triclinic Ga2CrS4 (space group No. 2)
functional: r²SCAN+rVV10
molar heat capacity at constant volume at 50 K: 37.1 J/(mol K)
molar heat capacity at constant volume at 100 K: 86.1 J/(mol K)
molar heat capacity at constant volume at 200 K: 138.6 J/(mol K)
molar heat capacity at constant volume at 298 K: 156.1 J/(mol K)
molar heat capacity at constant volume at 600 K: 169.4 J/(mol K)
molar heat capacity at constant volume at 1000 K: 172.9 J/(mol K)

orthorhombic ordered Rb0.5Li0.5LaSe2 (space group No. 63)
functional: r²SCAN+rVV10
molar heat capacity at constant volume at 50 K: 42.8 J/(mol K)
molar heat capacity at constant volume at 100 K: 72.4 J/(mol K)
molar heat capacity at constant volume at 200 K: 90.0 J/(mol K)
molar heat capacity at constant volume at 298 K: 94.8 J/(mol K)
molar heat capacity at constant volume at 600 K: 98.4 J/(mol K)
molar heat capacity at constant volume at 1000 K: 99.2 J/(mol K)